Q: What does DFT (r2SCAN) give for Al$_{3}$YLa$_{2}$ [P6$_{3}$/mmc]?
A: The conventional cell volume (Z = 2) is 316.1 Å³.

Q: What does DFT (PBEsol) give for EuNi4Sb2 [R-3m, #166]?
A: The unit cell volume (hexagonal axes) is 353.6 Å³ and the number of formula units Z is 3.

Q: What does r²SCAN+rVV10 give for Ge$_{2}$Sb$_{2}$Se$_{5}$ [P$\bar{3}$m1]?
A: The unit cell volume (Z = 1) is 228.7 Å³ and the volume per atom is 25.41 Å³.

Task: estimate the DFT (PBEsol) result for Pt$_{3}$Pd [Fm$\bar{3}$m].
Answer: cell volume V 240.0 Å³, number of atoms in the cell 16 and volume per atom 15.00 Å³

Task: estimate the hybrid DFT (HSE06) result for InBi$_{2}$S$_{4}$I [C2/m].
Answer: conventional cell volume (Z = 2) 448.1 Å³

Task: estimate the MS1 result for Ti$_{2}$Si [P6$_{3}$/mmc].
Answer: cell volume V (Z = 2) 90.56 Å³

Task: estimate the DFT (r2SCAN) result for SnIn$_{2}$Ba$_{2}$N$_{4}$ [P2$_{1}$/m].
Answer: cell volume V 1582 Å³ and number of formula units Z 8

Q: What does DFT (PBEsol) give for Co$_{6}$TiAgC$_{2}$ [P4/mmm]?
A: The cell volume is 104.6 Å³ and the number of atoms in the cell is 10.

Q: What does DFT (PBEsol) give for CdAgAsO$_{4}$ [I$\bar{4}$]?
A: The volume of the unit cell is 228.9 Å³ and the number of atoms in the cell is 14.

Task: estimate the DFT (r2SCAN) result for Ni$_{2}$Mn$_{2}$SiAs [Pmc2$_{1}$].
Answer: unit cell volume 155.0 Å³ and number of formula units Z 2

Q: What does DFT (r2SCAN) give for Ca2NH [R3m]?
A: The cell volume V (hexagonal axes) is 197.1 Å³ and the number of atoms in the cell is 12.

Task: estimate the DFT (PBEsol) result for TaPbP [P4/nmm].
Answer: cell volume V 119.0 Å³, number of formula units Z 2 and volume per atom 19.84 Å³

Q: What does DFT (PBEsol) give for Au$_{6}$PdZn [I4/mmm]?
A: The conventional cell volume is 260.5 Å³, the number of atoms in the cell is 16 and the volume per atom is 16.28 Å³.

Q: What does rev-vdW-DF2 give for MoSeTe [P6$_{3}$mc]?
A: The conventional cell volume (6 atoms) is 137.6 Å³.

Task: estimate the SevenNet-0 (machine-learned potential) result for Cr$_{3}$N$_{2}$ [R$\bar{3}$m].
Answer: cell volume (hexagonal axes) 137.1 Å³, number of atoms in the cell 15 and volume per atom 9.142 Å³

Q: What does DFT (r2SCAN) give for BiSn$_{2}$Au$_{6}$ [C2/c]?
A: The cell volume (36 atoms) is 793.8 Å³ and the volume per atom is 22.05 Å³.